compound  space group  method  lowest optical phonon at the zone centre (negative if imaginary) [cm⁻¹]
AgZn2AlTe4  I-42m, No. 121  PET-OMat-S (machine-learned potential)  38.49